- LiScTl2 (P4/mmm): r2SCAN absolute value of eQV_zz/h at the scandium nucleus 8.80 MHz, maximum scandium nuclear quadrupole resonance (NQR) frequency 1.89 MHz, electric field gradient (EFG) V_zz at thallium nuclei 24.7 ×10²¹ V/m², electric field gradient asymmetry η at the thallium nucleus 0.41